[PBEsol] Sc4HfZrCo6 [I4/mmm]: mixing enthalpy with respect to P4/mmm Sc2ZrCo3 and P4/mmm Sc2HfCo3 = 0.291 meV atom⁻¹, VRH Poisson's ratio = 0.299, polycrystalline longitudinal sound velocity = 5.404 km s⁻¹, v_t (polycrystal) = 2.896 km s⁻¹, θ_D^el = 391.1 K